Computed values

Crystal, Symmetry, Method, ΔE_hull [meV atom⁻¹], E_coh per atom [eV/atom], DOS at the Fermi level [per eV per atom], Bare Sommerfeld coefficient [mJ/(mol K²)], Density [g/cc]
Na-Sr compound Na3Sr, "Immm, no. 71", r2SCAN, 49, 1.21, 0.67, 6.28, 1.50